{"compound": "NaFe6Co8Sb2", "space_group": "P4/mmm", "method": "r2SCAN", "remark": "the magnetic order is undecided", "net magnetic moment [μB/formula unit]": 30.62}
{"compound": "monoclinic sodium cadmium oxide (Na2CdO2)", "space_group": "P21/c", "method": "HSE06", "magnetic moment [μB/formula unit]": 0.00}
{"compound": "monoclinic Rh-Co-Pt compound RhCoPt2", "space_group": "C2/m", "method": "PBE", "remark": "another spin order may be lower", "magnetic moment [μB/formula unit]": 3.19}
{"compound": "Ni3Sn", "space_group": "P63/mmc", "method": "r2SCAN", "net magnetic moment [μB per formula unit]": 0.00}